DFT results

* NaGaTe2 (space group No. 140): HSE06 total spin moment per formula unit 0.00 μB
* Al$_4$PdFe$_3$ (space group #139): r2SCAN (remark: the magnetic order is undecided) total spin moment per formula unit 2.39 μB
* GaNi$_2$Mg (space group #225): r2SCAN total spin moment per formula unit 0.00 μB
* La3Fe2Sb6 (space group Cmme): r2SCAN total spin moment per formula unit 0.00 μB